DFT results

Al6Si5 in R-3c (on the lattice of Al6Ge5) was studied in MACE-MPA-0 (machine-learned potential), where its lowest optical phonon frequency at Γ (imaginary shown as negative) equals 66.93 cm-1.

Mg2HgZnS4 in P3m1 was studied in r2SCAN+D3(BJ), where its lowest optical phonon frequency at Γ (imaginary shown as negative) equals 27.10 cm-1, its relative permittivity εr (electronic contribution, averaged over directions) equals 5.047 and its orientationally averaged refractive index in the long-wavelength limit equals 2.247.

Within r2SCAN+D3(BJ), TlGaSSe in P63mc (+1.2% biaxial strain in the (0001) plane) is found to have a lowest optical phonon frequency at Γ (imaginary shown as negative) of 17.16 cm-1.

Within HSE06, NiPtF6 in R-3 is found to have a lowest optical phonon frequency at Γ (imaginary shown as negative) of 136.3 cm-1.

Within PBEsol, hafnium silicate in I-4m2, #119 is found to have a lowest optical phonon frequency at Γ (imaginary shown as negative) of 54.65 cm-1.

the V-Cu compound VCu7 in Fm-3m, #225 was studied in r2SCAN, where its lowest optical phonon frequency at Γ (imaginary shown as negative) equals 104.8 cm-1.

Within PBEsol, the Mo-Mn-Fe-Al compound MoMnFeAl in P4mm, #99 ((100) in-plane biaxial strain of +2.4%) is found to have a lowest optical phonon frequency at Γ (imaginary shown as negative) of 104.6 cm-1.

ordered Ga0.25Al0.25In0.5Sb in Cm, #8 was studied in PBEsol, where its lowest optical phonon frequency at Γ (imaginary shown as negative) equals 33.59 cm-1.

the Ba-Sr-Pd compound Ba2Sr3Pd in Immm, #71 ((001) in-plane biaxial strain of -1.6%) was studied in PBEsol, where its lowest optical phonon frequency at Γ (imaginary shown as negative) equals 30.03 cm-1.

Within HSE06+D3(BJ), N2 O2 S3 in C2/c, #15 (at 2 GPa) is found to have a lowest optical phonon frequency at Γ (imaginary shown as negative) of 44.91 cm-1.

Ca4N2ClI in R-3m (+2.4% biaxial strain in the (11-20) plane) was studied in SevenNet-l3i5 (machine-learned potential), where its lowest optical phonon frequency at Γ (imaginary shown as negative) equals 46.59 cm-1.

C2 Cd1 Fe1 O6 in R-3, #148 was studied in SevenNet-0 (machine-learned potential), where its lowest optical phonon frequency at Γ (imaginary shown as negative) equals 113.3 cm-1.

Within r2SCAN, ordered Cs0.5K0.5MgSb0.25As0.75 in I4mm, #107 (biaxially strained by +1.5% in the (001) plane, cell otherwise fixed) is found to have a lowest optical phonon frequency at Γ (imaginary shown as negative) of 48.23 cm-1.

strontium zinc oxide in R-3m, #166 was studied in r2SCAN, where its lowest optical phonon frequency at Γ (imaginary shown as negative) equals 118.4 cm-1, its relative permittivity εr (electronic contribution, averaged over directions) equals 3.189, its orientationally averaged refractive index in the long-wavelength limit equals 1.786 and its double refraction (ne − no) equals 0.142.

Within vdW-DF2, L12 TiIr3 in Pm-3m (at 20 GPa) is found to have a lowest optical phonon frequency at Γ (imaginary shown as negative) of 132.3 cm-1.

Within PET-OMat-S (machine-learned potential), the Rh-Ni-Ga compound Rh3NiGa2 in P-3m1, #164 (under +2.25% shear between [0001] and [11-20]) is found to have a lowest optical phonon frequency at Γ (imaginary shown as negative) of 110.8 cm-1.